ordered Cs0.5Rb0.5Te in Pmc21 / PBEsol / cell volume V: 323.7 Å³ / number of atoms in the cell: 8
CsSbO2 in C2/c / PET-OMAD-S (machine-learned potential) / cell volume (16 atoms): 376.9 Å³ / volume per atom: 23.56 Å³
LiGaSe2 in I-42d / HSE06 / unit-cell volume: 374.6 Å³ / number of formula units Z: 4
wurtzite-derived orthorhombic SnZnN2 in Pna21 / PBEsol / cell volume (16 atoms): 214.1 Å³ / volume per atom: 13.38 Å³
Ga2MnNaO5 in C2/m / r2SCAN+U / unit cell volume: 397.4 Å³ / number of formula units Z: 4
GaInCu2Se4 in I-4 / PET-OMAD-S (machine-learned potential) / volume of the unit cell (16 atoms): 364.4 Å³
In11CdHg5Cu12BS30 in P1 / r2SCANh / unit cell volume: 1290 Å³ / number of formula units Z: 1
GaAl3P4 in P-43m / GFN1-xTB (tight binding) / cell volume: 173.3 Å³ / number of formula units Z: 1 / volume per atom: 21.66 Å³
WScSi in Pnma / r2SCAN / volume of the unit cell: 202.0 Å³ / number of atoms in the cell: 12 / volume per atom: 16.83 Å³
NbZrPb2O6 in I4mm / LAK / cell volume V (Z = 2): 294.8 Å³
TeMoO6 in I4/m / r2SCAN / unit cell volume: 207.5 Å³ / number of formula units Z: 2
NaBiO2 in Fdd2 / r2SCAN+rVV10 / conventional cell volume (Z = 8): 479.7 Å³